Calculations on a (0001) slab of Sb4SiTe7 in P-3m1 (terminated by Te over Sb, Te and Sb, from the bulk band edges) with r2SCAN+rVV10 yield a surface electron affinity of 4.3 eV.